Task: estimate the DFT-r2SCAN result for the potassium platinum boride KPt2B2 (I4/mmm, no. 139).
Answer: volumetric mass density 8.00 g/cm³, E_coh 5.03 eV/atom and Fermi-level density of states 0.52 per eV per atom

Q: What does DFT-r2SCAN give for the palladium aluminum boride Pd6Al2B (P-62m, no. 189)?
A: The volumetric mass density is 9.60 g/cm³, the energy relative to competing phases is 37 meV atom⁻¹, the E_coh is 4.83 eV/atom and the Fermi-level density of states is 0.35 per eV per atom.

Q: What does r2SCAN+rVV10 give for BaAu4Sb2 (R-3m)?
A: The volumetric mass density is 11.49 g/cm³, the E_coh is 3.67 eV/atom and the Fermi-level density of states is 0.226 per eV per atom.

Task: estimate the DFT-r2SCAN result for the Ba-Pd compound Ba2Pd (R-3m, no. 166).
Answer: volumetric mass density 4.55 g/cm³, energy relative to competing phases -21 meV atom⁻¹, E_coh 3.18 eV/atom and Fermi-level density of states 0.47 per eV per atom

Task: estimate the r2SCAN+U result for the lithium manganese chromium oxide Li2MnCrO4 (C2/c, no. 15).
Answer: volumetric mass density 4.29 g/cm³ and energy relative to competing phases 17 meV atom⁻¹

Task: estimate the DFT-r2SCAN result for Ir3Te6Se2 (R-3).
Answer: volumetric mass density 9.64 g/cm³, energy relative to competing phases 97 meV atom⁻¹, E_coh 3.88 eV/atom and Fermi-level density of states 0.38 per eV per atom

Q: What does DFT-r2SCAN give for the hafnium molybdenum phosphide HfMoP (I4/mmm, no. 139)?
A: The volumetric mass density is 10.52 g/cm³, the energy relative to competing phases is 213 meV atom⁻¹, the E_coh is 5.95 eV/atom and the Fermi-level density of states is 0.73 per eV per atom.

Q: What does DFT-r2SCAN give for the lithium calcium phosphide LiCaP (P63/mmc, no. 194)?
A: The volumetric mass density is 2.24 g/cm³, the energy relative to competing phases is 25 meV atom⁻¹ and the E_coh is 3.52 eV/atom.

Task: estimate the r2SCAN+rVV10 result for the potassium tin oxide K2SnO2 (P212121, no. 19).
Answer: volumetric mass density 3.60 g/cm³, energy relative to competing phases -11 meV atom⁻¹ and E_coh 3.80 eV/atom

Q: What does DFT-r2SCAN give for Ti2SbN (P63/mmc, no. 194)?
A: The volumetric mass density is 6.63 g/cm³, the energy relative to competing phases is 103 meV atom⁻¹, the E_coh is 5.33 eV/atom and the Fermi-level density of states is 0.46 per eV per atom.

Task: estimate the DFT-r2SCAN result for the strontium calcium tungsten oxide Sr2CaWO6 (C2/m, no. 12).
Answer: volumetric mass density 5.92 g/cm³, energy relative to competing phases 10 meV atom⁻¹ and E_coh 6.12 eV/atom

Task: estimate the DFT-PBEsol result for Ca2TeS (P4/mmm, no. 123).
Answer: volumetric mass density 3.672 g/cm³, mean nearest-neighbour (NN) spacing 3.003 Å, mean S–neighbor distance (6 nearest neighbors) 3.004 Å and mean Te–neighbor distance (6 nearest neighbors) 3.004 Å